crystal  space group  theory  ε′(633 nm)  imaginary part of the dielectric function at 633 nm
ScPdAu6  C2/m, monoclinic  DFT (r2SCAN)  -1.3  15